We ran DFT (r2SCAN) on Sr2PdSn2 (space group C2/m) and found that its mean atomic volume is 29.0 Å³ per atom. We ran DFT (r2SCAN) on CaLaAgGa (space group No. 216) and found that its elastic constant C$_{11}$ is 66.9 GPa, its elastic constant C$_{12}$ is 42.6 GPa and its elastic constant C$_{44}$ is 32.1 GPa.